Simulation summary

| formula | symmetry | system | method | remark | calculated band-gap energy [eV] | experimental value |
|---|---|---|---|---|---|---|
| La6CuNi3 | Amm2 | - | DFT (r2SCAN) | - | 0.00 | - |
| Y3Fe4CmO12 | Pm | - | r2SCAN+U | - | 2.50 | - |
| DyTb2Na3Te6 | C2/m | - | hybrid DFT (HSE06) | 4f levels left out | 1.76 | - |
| CrNdB4 | Pbam | - | hybrid DFT (HSE06) | 4f levels left out | 0.00 | - |
| IrSe2 | Pnma | - | HSE06, corrected for spin-orbit coupling | - | 0.77 | optical gap = 1.0 eV (298 K, approximate) |
| Na2H2ClF3 | Pm | - | M11-L | - | 4.09 | - |
| Ag3OF2 | Pnma | - | hybrid DFT (HSE06) | - | 0.42 | - |
| CuCaN | P4/mmm | - | hybrid DFT (HSE06) | - | 0.47 | - |
| Cr7Lu2N9 | R-3 | - | hybrid DFT (HSE06) | - | 2.32 | - |
| C2H5NS | P2_1/c | - | r2SCAN+rVV10 | - | 2.93 | - |
| SnCoZr | F-43m | - | DFT (r2SCAN) | - | 0.00 | - |
| CuTlTe2 | I-42d | -1% biaxial strain in the (001) plane | r2SCAN+SOC | - | 0.00 | unstrained CuTlTe2 (phase not stated): band gap = 0.9 eV |
| Pt3SnTe8 | C2/m | - | DFT-PBEsol | - | 0.00 | - |
| Ti2Mo | C2/m | - | hybrid DFT (HSE06) | - | 0.00 | - |
| Ga2AlGe | P4/mmm | - | OFR2 | - | 0.00 | - |
| TlAgTe | P-6m2 | - | DFT (LDA) | - | 0.00 | - |